{"compound": "Zr3Rh2NiGa3", "space_group": "P-62m", "system": "(10-10) surface, 6.2 Å film", "method": "r2SCAN", "electron work function [eV]": 3.78}
{"compound": "NiCu3", "space_group": "Pmmm, no. 47", "system": "(001)-oriented surface, top layer Cu, then Cu and Ni", "method": "r2SCAN", "electron work function [eV]": 4.10}
{"compound": "SrCo2In9", "space_group": "P6/mmm, no. 191", "system": "(20-21)-oriented surface, NM calculation", "method": "r2SCAN", "electron work function [eV]": 4.02}
{"compound": "Sc2TeSe", "space_group": "R-3m, no. 166", "system": "(11-20)-oriented surface, 13.8 Å thick film", "method": "HISS", "electron work function [eV]": 3.06}
{"compound": "V2Pt", "space_group": "Fmmm", "system": "(001) surface, 5.9 Å film", "method": "LDA", "electron work function [eV]": 5.11}
{"compound": "Mg3HfNi4", "space_group": "P4/mmm, no. 123", "system": "(110)-oriented surface, 6.5 Å thick film", "method": "GAM", "electron work function [eV]": 3.95}
{"compound": "Fe2Co2Ge", "space_group": "R-3m, no. 166", "system": "(0001)-oriented surface, top layer Co, then Fe", "method": "r2SCAN", "electron work function [eV]": 4.52}
{"compound": "SrAl2", "space_group": "Imma, no. 74", "system": "(101)-oriented surface, top layer Sr, then 2 Al", "method": "r2SCAN", "electron work function [eV]": 2.31}
{"compound": "YGeBi", "space_group": "Cmcm, no. 63", "system": "(001)-oriented surface, 6.2 Å thick film", "method": "HISS", "remark": "doubtful", "electron work function [eV]": 4.26}
{"compound": "ZrB4", "space_group": "P4/mbm", "system": "(111) surface", "method": "r²SCAN+rVV10", "electron work function [eV]": 3.70}
{"compound": "W4Si", "space_group": "I4/m", "system": "(121) surface", "method": "r2SCAN", "electron work function [eV]": 4.97}
{"compound": "Ti4Ta4W3", "space_group": "C2/m, no. 12", "system": "(110)-oriented surface, 13.4 Å thick film", "method": "r2SCAN", "electron work function [eV]": 4.36}
{"compound": "Zr4AgZn", "space_group": "P4/mmm, no. 123", "system": "(110)-oriented surface, 9.2 Å thick film", "method": "HISS+SOC", "electron work function [eV]": 4.16}
{"compound": "Sr5Ag2Zn", "space_group": "I4/mcm, no. 140", "system": "(110)-oriented surface, top layer Sr4Ag2, then Ag", "method": "r2SCAN", "electron work function [eV]": 2.76}
{"compound": "Sc2Co3Ir", "space_group": "R-3m, no. 166", "system": "(0001)-oriented surface, top layer 3 Co, then Sc", "method": "r2SCAN", "electron work function [eV]": 4.98}
{"compound": "Ca2PdAuAl4", "space_group": "Amm2", "system": "(001) surface, ending in Ca over 2 Al and Pd", "method": "r2SCAN", "electron work function [eV]": 2.66}
{"compound": "TiRh4In3", "space_group": "I4/mmm, no. 139", "system": "(114)-oriented surface, top layer TiRh4In3, then TiRh4In3", "method": "r2SCAN", "electron work function [eV]": 4.62}
{"compound": "Sc2PdAl", "space_group": "Fm-3m, no. 225", "system": "(111)-oriented surface", "method": "r2SCAN", "electron work function [eV]": 3.20}
{"compound": "Ti4SiN2", "space_group": "Cmcm, no. 63", "system": "(130)-oriented surface", "method": "r2SCAN", "electron work function [eV]": 3.83}
{"compound": "Y2CoAl4Ge2", "space_group": "I4/mmm, no. 139", "system": "(001)-oriented surface, 9.7 Å thick film", "method": "N12", "electron work function [eV]": 2.41}
{"compound": "alpha-ThSi2-type LaGe2", "system": "(001)-oriented surface, top layer Ge, then La", "method": "r2SCAN", "electron work function [eV]": 4.24}
{"compound": "Mo2C", "space_group": "Pnnm, no. 58", "system": "(010)-oriented surface, top layer Mo, then C", "method": "r2SCAN", "electron work function [eV]": 3.72, "measured": "Mo2C (phase not stated): work function = 4.74 eV"}
{"compound": "rock-salt ScSe", "system": "(110)-oriented surface, top layer half a layer of ScSe, then ScSe", "method": "r2SCAN", "electron work function [eV]": 2.87}
{"compound": "CePd5Ag2", "space_group": "I4/mmm, no. 139", "system": "(114)-oriented surface", "method": "r²SCAN+rVV10", "electron work function [eV]": 4.21}